First-principles data

Q: What does r²SCAN with HSE06 band edges give for an Al-site vacancy in AlSiP3 [Pnma] (remark: further charges may be stable)?
A: The transition level above valence band (0/-1) is 0.02 eV, the transition level below conduction band (0/-1) is 0.85 eV, the transition level above valence band (-1/-2) is 0.30 eV, the transition level below conduction band (-1/-2) is 0.58 eV, the transition level above valence band (-2/-3) is 0.58 eV and the transition level below conduction band (-2/-3) is 0.29 eV.

Q: What does HSE06 give for C on Si's site next to C on Si's site in α-quartz SiO2 [P3221] (remark: the host may rearrange around C_Si–C_Si(-1); the host may rearrange around C_Si–C_Si(-2); some electrons of C_Si–C_Si(-2) may be the host's own)?
A: The transition level above valence band (-1/-2) is 7.01 eV and the transition level below conduction band (-1/-2) is 0.77 eV.

Task: estimate the HSE06 result for C substituting for B adjacent to C substituting for B in hexagonal BN.
Answer: transition level above valence band (+2/+1) 2.08 eV, transition level below conduction band (+2/+1) 3.48 eV, transition level above valence band (+1/0) 3.79 eV, transition level below conduction band (+1/0) 1.76 eV, transition level above valence band (0/-1) 5.25 eV and transition level below conduction band (0/-1) 0.30 eV

Q: What does HSE06 give for a N self-interstitial in La4N2Se3 [C2/c] (remark: further charges may be stable)?
A: The transition level above valence band (+3/+1) is 0.94 eV, the transition level below conduction band (+3/+1) is 1.45 eV, the transition level above valence band (+1/-1) is 1.45 eV, the transition level below conduction band (+1/-1) is 0.94 eV, the transition level above valence band (-1/-3) is 2.21 eV and the transition level below conduction band (-1/-3) is 0.18 eV.

Q: What does r²SCAN+rVV10 with HSE06 band edges give for Cs on Ac's site in Cs2Ac2ZrSe6 [C2/m] (remark: further charges may be stable)?
A: The transition level above valence band (+2/0) is 0.47 eV, the transition level below conduction band (+2/0) is 2.21 eV, the transition level above valence band (0/-2) is 1.03 eV and the transition level below conduction band (0/-2) is 1.65 eV.

Task: estimate the HSE06 result for C substituting for N in NaPO3NH3 [P63].
Answer: transition level above valence band (+1/-1) 1.86 eV and transition level below conduction band (+1/-1) 5.20 eV

Task: estimate the r²SCAN with HSE06 band edges result for Cr on Lu's site in scheelite-type LuVO4 [I41/a].
Answer: transition level above valence band (0/-1) 3.38 eV, transition level below conduction band (0/-1) 0.79 eV, transition level above valence band (-1/-3) 3.94 eV and transition level below conduction band (-1/-3) 0.23 eV

Q: What does HSE06 give for a Sb-site vacancy in InMg2SbN4 [Pmn21] (remark: further charges may be stable)?
A: The transition level above valence band (+3/+2) is 1.05 eV, the transition level below conduction band (+3/+2) is 1.20 eV, the transition level above valence band (+2/+1) is 1.30 eV, the transition level below conduction band (+2/+1) is 0.94 eV, the transition level above valence band (+1/0) is 2.21 eV and the transition level below conduction band (+1/0) is 0.03 eV.

Q: What does HSE06 give for P substituting for Si in La4SiO8 [Pnma]?
A: The transition level above valence band (+1/-1) is 4.48 eV and the transition level below conduction band (+1/-1) is 1.22 eV.

Task: estimate the HSE06 result for a Cd-site vacancy in ordered Cd0.5Zn0.5Se [Pmn21] (remark: further charges may be stable).
Answer: transition level above valence band (+2/0) 0.39 eV, transition level below conduction band (+2/0) 1.46 eV, transition level above valence band (0/-1) 0.64 eV, transition level below conduction band (0/-1) 1.21 eV, transition level above valence band (-1/-2) 0.67 eV and transition level below conduction band (-1/-2) 1.18 eV

Task: estimate the r²SCAN+rVV10 with HSE06 band edges result for F on S's site in Bi2Se2S [R3m].
Answer: transition level above valence band (+1/0) 1.11 eV and transition level below conduction band (+1/0) 0.00 eV

Q: What does HSE06 give for a N-site vacancy in Cd(CH4N2S)2(SCN)2·2H2O [P-1]?
A: The transition level above valence band (-2/-3) is 3.74 eV and the transition level below conduction band (-2/-3) is 0.99 eV.

Q: What does r²SCAN give for Si substituting for In adjacent to Si substituting for In in bixbyite In2O3?
A: The transition level above valence band (+3/+2) is -0.30 eV.

Task: estimate the PBE0 result for S substituting for N adjacent to O substituting for N in AlN (remark: at or just beyond a band edge in HSE06).
Answer: transition level above valence band (0/-1) 6.14 eV and transition level below conduction band (0/-1) 0.18 eV

Task: estimate the r²SCAN result for Cl substituting for O in non-crystalline Zr18.18Al18.18O63.64 (at.%) (mean over sites) (remark: the same calculation in HSE06 failed its lab check; a learned potential made the glass).
Answer: transition level above valence band (+1/0) 3.54 eV, transition level above valence band (0/-1) 3.62 eV and transition level above valence band (+1/-1) 3.58 eV

Task: estimate the HSE06 result for La substituting for Ca in CuYCaTeSe2 [Cmcm].
Answer: transition level above valence band (+1/0) 1.42 eV and transition level below conduction band (+1/0) 0.04 eV